Simulation summary

Crystal; Method; Valence offset (film less substrate) [eV]
tetragonal TlInSe2(110) grown on tetragonal ZrSiO4(100); r2SCAN+rVV10 with HSE06 band edges; 4.47